DFT results

formula  space group  theory  result
ordered MgSe0.25Te0.75  I-42m, No. 121  PET-OMAD-S (machine-learned potential)  volume of the unit cell (16 atoms) 502.1 Å³
rocksalt PbTe  -  GGA-PBEsol  volume of the unit cell 267.6 Å³; number of formula units Z 4
Mg3Hg2Zn3S8  P3m1  HSE  cell volume 358.9 Å³; number of formula units Z 1
cubic AlP  -  SCAN  unit cell volume 163.7 Å³; number of formula units Z 4; volume per atom 20.47 Å³
LiSbSe2  P-3m1, No. 164  r²SCAN+D4  cell volume V 274.0 Å³; number of formula units Z 3
RbNa2NpO5  Immm, No. 71  r²SCAN  unit-cell volume 285.7 Å³; number of formula units Z 2; volume per atom 15.87 Å³
V2RhC  P63/mmc  GGA-PBEsol  cell volume (8 atoms) 89.28 Å³
Na2HOCl  P2_1/m, No. 11  r²SCAN+D3(BJ)  cell volume V (10 atoms) 145.9 Å³; volume per atom 14.59 Å³
SrGa4  I4/mmm, No. 139  PET-OMAD-S (machine-learned potential)  volume of the conventional unit cell (Z = 2) 205.5 Å³
Pd4AuSn  C2/m, No. 12  r²SCAN  conventional cell volume 193.0 Å³; number of atoms in the cell 12
Ba2Sr8Ni  P-1  r²SCAN  unit cell volume (11 atoms) 586.9 Å³
hexagonal close-packed La  -  GGA-PBEsol  cell volume V (2 atoms) 69.44 Å³
ScNbSnB2  Amm2  r²SCAN  volume of the unit cell (Z = 2) 147.4 Å³; volume per atom 14.74 Å³
Ca2CoWO6  R3  r²SCAN+U  unit cell volume (hexagonal axes, Z = 3) 354.9 Å³; volume per atom 11.83 Å³
pyrite-type PtSb2  Pa-3, No. 205  PET-MAD-S 1.6 (machine-learned potential)  unit cell volume 276.7 Å³; number of atoms in the cell 12
RbKTiCl6  F-43m, No. 216  PET-OMAD-S (machine-learned potential)  conventional cell volume (36 atoms) 947.5 Å³
Y3ScIn12  P4/mmm, No. 123  r²SCAN  volume of the conventional unit cell 385.1 Å³; number of formula units Z 1
orthorhombic TlO4Cl  -  GGA-PBEsol  unit cell volume (Z = 4) 399.9 Å³
KMn2AsS  Cmcm, No. 63  r²SCAN  cell volume V 461.2 Å³; number of formula units Z 4; volume per atom 23.06 Å³
Hf2Te  P6_3/mmc, No. 194  r²SCAN  unit-cell volume (Z = 2) 141.0 Å³; volume per atom 23.50 Å³
Sc3AlGe2  Immm  r²SCAN  volume of the unit cell 230.8 Å³; number of atoms in the cell 12
V3Cu  Cmmm, No. 65  r²SCAN  conventional cell volume (Z = 2) 102.5 Å³
ordered SnCd3Te0.5S0.5Se3  Amm2, No. 38  GGA-PBEsol  unit cell volume (32 atoms) 751.5 Å³; volume per atom 23.49 Å³
Sb3AsO4F4  P1, No. 1  HSE06+D3(BJ)  unit cell volume (Z = 1) 202.5 Å³
PdPt2S6  P-31m, No. 162  HSE06+D3  unit-cell volume 149.6 Å³; number of atoms in the cell 9
ordered Hf0.5Ti0.5S2  Pc, No. 7  r²SCAN  volume of the conventional unit cell (12 atoms) 228.7 Å³
NaAlS2  R-3m, No. 166  PET-OMAD-S (machine-learned potential)  unit-cell volume (hexagonal axes, Z = 3) 213.1 Å³
GdPt2  Fd-3m  GGA-PBEsol  volume of the unit cell (Z = 8) 441.2 Å³
Ti8AgPdZn2  I4/mmm, No. 139  r²SCAN+D3(BJ)  volume of the unit cell 382.7 Å³; number of formula units Z 2; volume per atom 15.94 Å³
NaBeH3  Immm, No. 71  HSE  unit cell volume (Z = 4) 218.6 Å³; volume per atom 10.93 Å³
ZrIn3  I4/mmm, No. 139  r²SCAN+rVV10  unit-cell volume 176.6 Å³; number of atoms in the cell 8
Hf3Nb3N4O6  Amm2, No. 38  r²SCAN  cell volume 428.0 Å³; number of formula units Z 2